Compound & Space group & System & Functional & Remark & Result \\
\hline
intermetallic MgTi$_{2}$Pt$_{2}$ & Immm & - & PBEsol+DMFT & - & electronic specific-heat coefficient γ 26.170 mJ/(mol K²) \\
BDyPt$_{3}$ & No. 99 & - & r2SCAN & 4f levels left out & energy above the convex hull 0.0 meV per atom; DOS at the Fermi level 0.16 per eV per atom; unrenormalized Sommerfeld coefficient γ$_{0}$ 1.85 mJ/(mol K²); calculated density 16 g/cm3; heat of formation with spin-orbit effects included -0.991 eV per atom \\
Ag3PuF8 & C2/m & - & r2SCAN & - & energy above the convex hull 21 meV per atom; energy of cohesion 3.92 eV per atom; DOS at the Fermi level 0.64 per eV per atom; unrenormalized Sommerfeld coefficient γ$_{0}$ 18.0 mJ/(mol K²); calculated density 6.89 g/cm3; heat of formation with spin-orbit effects included -2.357 eV per atom \\
L10 CoPt & P4/mmm & -2.4% uniaxial strain along [110] & PBEsol+DMFT & - & electronic specific-heat coefficient γ 46.90 mJ/(mol K²) \\
intermetallic Ni$_{5}$Rh$_{5}$Pt$_{2}$ & C2/m & - & r2SCAN & - & energy above the convex hull 48 meV per atom; energy of cohesion 5.16 eV per atom; DOS at the Fermi level 1.02 per eV per atom; unrenormalized Sommerfeld coefficient γ$_{0}$ 28.8 mJ/(mol K²); calculated density 12.8 g/cm3; heat of formation with spin-orbit effects included -0.007 eV per atom \\
CuAs$_{2}$O$_{6}$ & C2/m & - & r2SCAN & - & phonon contribution to the entropy (T = 50 K) 6.3 J/(mol K); phonon contribution to the entropy (T = 100 K) 27.0 J/(mol K); phonon contribution to the entropy (T = 200 K) 81.9 J/(mol K); phonon contribution to the entropy (T = 298 K) 135.0 J/(mol K); phonon contribution to the entropy (T = 600 K) 261.9 J/(mol K); phonon contribution to the entropy (T = 1000 K) 369.0 J/(mol K) \\
intermetallic LaY$_{2}$Ni$_{3}$In$_{3}$ & Amm2 & - & r2SCAN & - & energy above the convex hull 24 meV per atom; energy of cohesion 4.23 eV per atom; DOS at the Fermi level 0.73 per eV per atom; unrenormalized Sommerfeld coefficient γ$_{0}$ 15.39 mJ/(mol K²); calculated density 7.45 g/cm3 \\
intermetallic MoIn & P2$_{1}$/m & - & PBEsol+DMFT & - & electronic specific-heat coefficient γ 3.494 mJ/(mol K²) \\
Mg$_{2}$P$_{2}$Se$_{6}$ & R$\bar{3}$ & - & r²SCAN+rVV10 & - & constant-volume heat capacity at 50 K 71 J/(mol K); constant-volume heat capacity at 100 K 142 J/(mol K); constant-volume heat capacity at 200 K 203 J/(mol K); constant-volume heat capacity at 298 K 225 J/(mol K); constant-volume heat capacity at 600 K 243 J/(mol K); constant-volume heat capacity at 1000 K 247 J/(mol K) \\
intermetallic La$_{2}$GaBi & Cmcm & - & r²SCAN+rVV10 & - & energy above the convex hull 70 meV per atom; energy of cohesion 4.44 eV per atom; DOS at the Fermi level 0.44 per eV per atom; unrenormalized Sommerfeld coefficient γ$_{0}$ 4.12 mJ/(mol K²); calculated density 7.04 g/cm3; heat of formation with spin-orbit effects included -0.923 eV per atom \\
Zr4ZnC2Sb & P-6m2 & - & r2SCAN & - & energy above the convex hull 116 meV per atom; energy of cohesion 5.99 eV per atom; DOS at the Fermi level 0.51 per eV per atom; unrenormalized Sommerfeld coefficient γ$_{0}$ 9.68 mJ/(mol K²); calculated density 6.83 g/cm3; heat of formation with spin-orbit effects included -0.739 eV per atom \\
YPtCuSi$_{2}$ (yttrium platinum copper silicide) & P4/nmm & - & r2SCAN & - & energy above the convex hull 11 meV per atom; energy of cohesion 5.51 eV per atom; DOS at the Fermi level 0.29 per eV per atom; unrenormalized Sommerfeld coefficient γ$_{0}$ 3.45 mJ/(mol K²); calculated density 8.10 g/cm3; heat of formation with spin-orbit effects included -0.900 eV per atom \\
Cr$_{2}$PtB$_{2}$ (chromium platinum boride) & Immm & - & PBEsol+DMFT & not the ground state & electronic specific-heat coefficient γ 13.675 mJ/(mol K²) \\
intermetallic Y$_{4}$Pd$_{15}$Sn & P4/mmm & - & r2SCAN & - & energy above the convex hull 2 meV per atom; energy of cohesion 4.87 eV per atom; DOS at the Fermi level 0.26 per eV per atom; unrenormalized Sommerfeld coefficient γ$_{0}$ 12.4 mJ/(mol K²); calculated density 10.15 g/cm3; heat of formation with spin-orbit effects included -0.799 eV per atom \\
Hf2S & P-3m1 & - & PBEsol & - & lowest zone-center optical phonon frequency (negative if imaginary) 103.6 cm-1; α$_{V}$/3 (300 K) 6.624 10⁻⁶/K; in-plane (⊥ c) coefficient of linear thermal expansion at 300 K 4.113 10⁻⁶/K; α$_{c}$ at 300 K 11.65 10⁻⁶/K; Grüneisen coefficient at a temperature of 300 K 1.423; C$_{p}$ at 300 K 69.99 J/(mol K) \\
KLiLaTe4 & P4/nmm & - & r²SCAN+rVV10 & - & energy above the convex hull 14 meV per atom; energy of cohesion 3.66 eV per atom; DOS at the Fermi level 0.29 per eV per atom; unrenormalized Sommerfeld coefficient γ$_{0}$ 4.69 mJ/(mol K²); calculated density 5.31 g/cm3; heat of formation with spin-orbit effects included -1.258 eV per atom \\